First-principles data

Q: What does r²SCAN give for Na₂CuMgF₆ (space group P2₁/c)?
A: The computed energy band gap is 1.06 eV.